First-principles data

compound	symmetry	method	unit cell volume [Å³]	number of formula units Z
B3O8SiY	#19	LDA	478.4	4
AsGa2InS4Zn	#1	r²SCAN+rVV10	202.8	1